Simulation summary

Compound & Symmetry & System & expt. & Theory & Result \\
\hline
BeCd2ZnSe4 & R3m & on the lattice of BeCd2ZnS4 & - & PBEsol & lowest optical phonon at the zone centre (negative if imaginary) -25.10 cm⁻¹ \\
Cu$_5$InP & P4/mmm & - & - & PET-OMat-S (machine-learned potential) & lowest optical phonon at the zone centre (negative if imaginary) 83.73 cm⁻¹ \\
Mg$_5$Zn$_2$O$_7$ & I4/mmm & - & - & PET-MAD-S 1.6+D3(BJ) (machine-learned potential) & lowest optical phonon at the zone centre (negative if imaginary) 99.96 cm⁻¹; mean lattice thermal conductivity at 300 K 19.21 W/(m K); lattice thermal conductivity across the c axis at 300 K 22.48 W/(m K); mean lattice thermal conductivity at 300 K with a single isotope of each element 19.93 W/(m K) \\
Mg$_4$SnGeO$_8$ & P3m1 & - & - & MACE-MPA-0 (machine-learned potential) & lowest optical phonon at the zone centre (negative if imaginary) 80.67 cm⁻¹ \\
TiWS$_2$Te$_2$ & P$\bar{6}$m2 & - & - & rVV10 & lowest optical phonon at the zone centre (negative if imaginary) 30.00 cm⁻¹ \\
ordered ScSe$_{0.5}$Te$_{0.5}$ & R$\bar{3}$m & - & - & SOGGA & lowest optical phonon at the zone centre (negative if imaginary) 125.6 cm⁻¹ \\
Te4Sb3AsI4 & Cm & - & - & PET-MAD-S 1.6+D3(BJ) (machine-learned potential) & lowest optical phonon at the zone centre (negative if imaginary) 38.35 cm⁻¹ \\
ZrTi$_2$SnS$_8$ & P2/m & - & - & rVV10 & lowest optical phonon at the zone centre (negative if imaginary) -103.4 cm⁻¹ \\
InAl3Sb4 & Cm & - & - & PBEsol & lowest optical phonon at the zone centre (negative if imaginary) 37.92 cm⁻¹ \\
Y$_2$Cl$_2$I$_3$Br & P1 & cell parameters taken from Sc$_2$Cl$_2$I$_3$Br & - & rVV10 & lowest optical phonon at the zone centre (negative if imaginary) 44.19 cm⁻¹ \\
Ta$_2$WAl & Fm$\bar{3}$m & - & - & HSE06 & lowest optical phonon at the zone centre (negative if imaginary) 98.04 cm⁻¹ \\
NbIr & P4/mmm & - & - & PBEsol & lowest optical phonon at the zone centre (negative if imaginary) 151.9 cm⁻¹ \\
WCo$_4$Al$_3$ & I4/mmm & - & - & HSE06 & lowest optical phonon at the zone centre (negative if imaginary) 175.4 cm⁻¹ \\
GeAs$_2$Te$_4$ & R$\bar{3}$m & -3.6% [1$\bar{1}$00] uniaxial strain, lateral dimensions fixed & - & rVV10 & lowest optical phonon at the zone centre (negative if imaginary) -69.67 cm⁻¹ \\
CsK2AsO4 & I-42m & at 5 GPa & - & PBEsol & lowest optical phonon at the zone centre (negative if imaginary) 55.29 cm⁻¹; mean electronic relative permittivity 2.870; long-wavelength refractive index (mean over directions) 1.694; birefringence (extraordinary less ordinary index) -0.002 \\
InScAl₂Sb₄ & No. 82 & constrained to the InGaAl₂Sb₄ lattice & - & PET-OMat-S (machine-learned potential) & lowest optical phonon at the zone centre (negative if imaginary) 38.15 cm⁻¹ \\
CsCl-type KH & - & biaxially strained by +2.4% in the (001) plane & unstrained KH (Fm-3m): refractive index 1.453 (at 589 nm, 298 K) & LDA & lowest optical phonon at the zone centre (negative if imaginary) 433.8 cm⁻¹; mean electronic relative permittivity 3.362; long-wavelength refractive index (mean over directions) 1.834; birefringence (extraordinary less ordinary index) -0.009 \\
ZrHf2Ru3 & P4/mmm & - & - & PET-MAD-S 1.6 (machine-learned potential) & lowest optical phonon at the zone centre (negative if imaginary) 65.55 cm⁻¹ \\
zircon-type ScVO4 & I41/amd & at 8 GPa & - & PBEsol & lowest optical phonon at the zone centre (negative if imaginary) 41.22 cm⁻¹ \\
ScCu$_4$Ga & F$\bar{4}$3m & - & - & PET-OMAD-S (machine-learned potential) & lowest optical phonon at the zone centre (negative if imaginary) 70.86 cm⁻¹ \\
BaAl$_2$Se$_4$ & I422 & - & - & r2SCAN & lowest optical phonon at the zone centre (negative if imaginary) 35.08 cm⁻¹; mean lattice thermal conductivity at 300 K 2.477 W/(m K); lattice thermal conductivity across the c axis at 300 K 1.293 W/(m K); lattice thermal conductivity along the c axis at 300 K 4.847 W/(m K); mean lattice thermal conductivity at 300 K with a single isotope of each element 2.518 W/(m K) \\
ordered GeS$_{0.25}$Se$_{0.75}$ & Pmmm & - & - & HSE06 & lowest optical phonon at the zone centre (negative if imaginary) -143.0 cm⁻¹ \\
Ir$_3$Co & Pm$\bar{3}$m & cell parameters taken from Ir$_3$Rh & - & LDA & lowest optical phonon at the zone centre (negative if imaginary) 97.81 cm⁻¹ \\
CdScAlSe$_3$Te & P1 & - & - & r2SCAN & lowest optical phonon at the zone centre (negative if imaginary) 50.24 cm⁻¹; mean electronic relative permittivity 6.081; long-wavelength refractive index (mean over directions) 2.466 \\
Ni$_3$Sn$_4$ & C2/m & - & - & PET-OMat-S (machine-learned potential) & lowest optical phonon at the zone centre (negative if imaginary) 92.68 cm⁻¹ \\
CrSe$_2$ & R$\bar{3}$m & - & - & r2SCAN+rVV10 & lowest optical phonon at the zone centre (negative if imaginary) 142.3 cm⁻¹ \\
ZrHfGe2O8 & Immm & at 5 GPa & - & optB88-vdW & lowest optical phonon at the zone centre (negative if imaginary) -54.75 cm⁻¹ \\
MnIn & P4/mmm & - & - & AM05 & lowest optical phonon at the zone centre (negative if imaginary) 167.4 cm⁻¹ \\
Ti$_6$SeO$_5$ & P$\bar{6}$2m & under biaxial strain of +2% in the (10$\bar{1}$0) plane, other dimensions fixed & - & r2SCAN & lowest optical phonon at the zone centre (negative if imaginary) 141.7 cm⁻¹ \\
Zr$_2$TiRh$_9$ & P$\bar{3}$m1 & - & - & PET-OMAD-S (machine-learned potential) & lowest optical phonon at the zone centre (negative if imaginary) 103.0 cm⁻¹ \\
PtNiGe$_2$Si$_2$ & R$\bar{3}$m & - & - & r2SCAN & lowest optical phonon at the zone centre (negative if imaginary) 57.01 cm⁻¹ \\
In5P2As2Sb & Imm2 & - & - & PET-OMAD-S (machine-learned potential) & lowest optical phonon at the zone centre (negative if imaginary) 37.68 cm⁻¹; mean lattice thermal conductivity at 300 K 9.824 W/(m K); mean lattice thermal conductivity at 300 K with a single isotope of each element 9.846 W/(m K) \\